{"compound": "WRhPt2", "space_group": "I-4m2", "method": "r2SCAN", "R at λ = 450 nm [%]": 65, "R at λ = 550 nm [%]": 65, "R at λ = 633 nm [%]": 60, "R at λ = 650 nm [%]": 60}
{"compound": "Y2Ru5Al9", "space_group": "I4/mmm", "method": "r2SCAN", "R at λ = 450 nm [%]": 44, "R at λ = 550 nm [%]": 47, "R at λ = 633 nm [%]": 50, "R at λ = 650 nm [%]": 50}
{"compound": "Ba3Ga2Si3", "space_group": "Cmcm", "method": "r2SCAN", "R at λ = 450 nm [%]": 43, "R at λ = 550 nm [%]": 40, "R at λ = 633 nm [%]": 41, "R at λ = 650 nm [%]": 41}
{"compound": "Hf5N4", "space_group": "I4/m", "method": "r2SCAN", "R at λ = 450 nm [%]": 59, "R at λ = 550 nm [%]": 68, "R at λ = 633 nm [%]": 61, "R at λ = 650 nm [%]": 59}
{"compound": "Ca3GaAl3", "space_group": "C2/m", "method": "r2SCAN", "R at λ = 450 nm [%]": 57, "R at λ = 550 nm [%]": 56, "R at λ = 633 nm [%]": 52, "R at λ = 650 nm [%]": 53}
{"compound": "LaAg8In3", "space_group": "P3m1", "method": "r2SCAN", "R at λ = 450 nm [%]": 71, "R at λ = 550 nm [%]": 73, "R at λ = 633 nm [%]": 75, "R at λ = 650 nm [%]": 76}
{"compound": "Cu2Ag3In4", "space_group": "C2/m", "method": "r2SCAN", "R at λ = 450 nm [%]": 69, "R at λ = 550 nm [%]": 73, "R at λ = 633 nm [%]": 75, "R at λ = 650 nm [%]": 75}
{"compound": "NbNiZn2", "space_group": "P4/mmm", "method": "r2SCAN", "R at λ = 450 nm [%]": 56, "R at λ = 550 nm [%]": 44, "R at λ = 633 nm [%]": 43, "R at λ = 650 nm [%]": 43}